DFT-PBEsol gives ZrTiCo2Cu2In2 (P-4m2) a lowest optical phonon at the zone centre (negative if imaginary) of 62.90 cm⁻¹.

rVV10 predicts that Sr2SBr2 (R-3m) has a lowest optical phonon at the zone centre (negative if imaginary) of 57.27 cm⁻¹.

DFT-PBEsol gives Mg2Zn2SeTe3 (Cm) a lowest optical phonon at the zone centre (negative if imaginary) of 37.96 cm⁻¹.

DFT-PBEsol predicts that Sc6AlN7 (scandium aluminum nitride) (Immm) ((001) biaxial strain, ε = +1.6%) has a lowest optical phonon at the zone centre (negative if imaginary) of -114.4 cm⁻¹.

PET-MAD-S 1.6 (machine-learned potential) gives Mg2SrWO6 (magnesium strontium tungsten oxide) (C2/m) a lowest optical phonon at the zone centre (negative if imaginary) of -66.18 cm⁻¹.

SevenNet-0 (machine-learned potential) gives Zr2ZnC (zirconium zinc carbide) (P6_3/mmc) a lowest optical phonon at the zone centre (negative if imaginary) of 46.21 cm⁻¹.

MACE-MPA-0+D3(BJ) (machine-learned potential) gives KLiCdO2 (potassium lithium cadmium oxide) (C2/m) a lowest optical phonon at the zone centre (negative if imaginary) of 52.99 cm⁻¹.

SevenNet-l3i5 (machine-learned potential) gives Ag2ZnTiTe4 (silver zinc titanium telluride) (I-4) a lowest optical phonon at the zone centre (negative if imaginary) of 23.59 cm⁻¹.

PET-OMAD-S (machine-learned potential) predicts that V2MoAu intermetallic (P4/mmm) has a lowest optical phonon at the zone centre (negative if imaginary) of 121.1 cm⁻¹.

DFT-PBEsol predicts that BaNa2Mg (Fm-3m) has a lowest optical phonon at the zone centre (negative if imaginary) of 93.04 cm⁻¹.

MACE-MPA-0 (machine-learned potential) gives BaScSiF (P4/nmm) a lowest optical phonon at the zone centre (negative if imaginary) of 60.30 cm⁻¹.

DFT-PBEsol predicts that RbKPdBr4 (rubidium potassium palladium bromide) (Pmmm) (+2.25% shear deformation between [001] and [100]) has a lowest optical phonon at the zone centre (negative if imaginary) of 47.96 cm⁻¹.

DFT-PBEsol predicts that InAl2PAs2 (I-4m2) has a lowest optical phonon at the zone centre (negative if imaginary) of 62.61 cm⁻¹.

SevenNet-0+D3(BJ) (machine-learned potential) gives WSSe (P-6m2) a lowest optical phonon at the zone centre (negative if imaginary) of 16.40 cm⁻¹.

DFT-PBEsol gives KBeAs (potassium beryllium arsenide) (P-6m2) a lowest optical phonon at the zone centre (negative if imaginary) of 107.1 cm⁻¹.

DFT-r2SCAN gives CdZrO3 (cadmium zirconium oxide) (Pnma) (lattice parameters set to CaZrO3 values) a lowest optical phonon at the zone centre (negative if imaginary) of -36.18 cm⁻¹, a mean electronic relative permittivity of 4.920 and a long-wavelength refractive index (mean over directions) of 2.218.

PET-OMat-S (machine-learned potential) gives Ge2BiInTe5 (Cm) a lowest optical phonon at the zone centre (negative if imaginary) of -57.64 cm⁻¹.

DFT (LDA) gives orthorhombic Sb2Se3 a lowest optical phonon at the zone centre (negative if imaginary) of 15.37 cm⁻¹.

DFT-PBEsol predicts that SrThCl6 (R-3) (+0.75% shear strain between [11-20] and [0001]) has a lowest optical phonon at the zone centre (negative if imaginary) of 47.70 cm⁻¹, a mean electronic relative permittivity of 2.951 and a long-wavelength refractive index (mean over directions) of 1.718.

r²SCAN+D3(BJ) predicts that Sn4S5Te3 (P3m1) has a lowest optical phonon at the zone centre (negative if imaginary) of 13.78 cm⁻¹.

BLYP predicts that tetragonal SrCuO2 has a lowest optical phonon at the zone centre (negative if imaginary) of 122.7 cm⁻¹.

DFT-r2SCAN predicts that MnAg2AuS4 (manganese silver gold sulfide) (I-42m) (+1% equibiaxial strain in (001), other strain components zero) has a lowest optical phonon at the zone centre (negative if imaginary) of -41.79 cm⁻¹.

rVV10 predicts that C15 NbCr2 has a lowest optical phonon at the zone centre (negative if imaginary) of 189.9 cm⁻¹.

DFT-r2SCAN gives CrB3 (chromium boride) (R-3m) a lowest optical phonon at the zone centre (negative if imaginary) of 293.8 cm⁻¹.

PET-OMat-S (machine-learned potential) predicts that alpha′-CoFe (-3% equibiaxial strain in (111), other strain components zero) has a lowest optical phonon at the zone centre (negative if imaginary) of 250.1 cm⁻¹.

DFT-PBEsol gives ZrV2N (zirconium vanadium nitride) (P4/nmm) a lowest optical phonon at the zone centre (negative if imaginary) of 98.72 cm⁻¹.

DFT-PBEsol predicts that RbKAlF5 (rubidium potassium aluminum fluoride) (Pmmm) (+3% shear deformation between [010] and [100]) has a lowest optical phonon at the zone centre (negative if imaginary) of 70.75 cm⁻¹, a mean electronic relative permittivity of 1.911 and a long-wavelength refractive index (mean over directions) of 1.383.

DFT-PBEsol gives SrCaBi2O6 (R3) (-2.25% biaxial strain in the (10-10) plane) a lowest optical phonon at the zone centre (negative if imaginary) of 91.18 cm⁻¹, a mean electronic relative permittivity of 5.141 and a long-wavelength refractive index (mean over directions) of 2.267.

DFT-HSE06 gives MgAl2HfO6 (magnesium aluminum hafnium oxide) (R3) (lattice parameters set to MgGa2HfO6 values) a lowest optical phonon at the zone centre (negative if imaginary) of 175.8 cm⁻¹.

DFT-r2SCAN predicts that MgBiO3 (magnesium bismuth oxide) (R-3) has a lowest optical phonon at the zone centre (negative if imaginary) of 96.51 cm⁻¹.

SevenNet-l3i5 (machine-learned potential) predicts that Zr2CoAs2 (zirconium cobalt arsenide) (P6_3/mmc) has a lowest optical phonon at the zone centre (negative if imaginary) of -61.41 cm⁻¹.

DFT-PBEsol gives Ba2LuPO6 (Fm-3m) ((001) biaxial strain, ε = -0.8%) a lowest optical phonon at the zone centre (negative if imaginary) of 136.4 cm⁻¹, a mean electronic relative permittivity of 4.545, a long-wavelength refractive index (mean over directions) of 2.132 and a birefringence (extraordinary less ordinary index) of 0.001.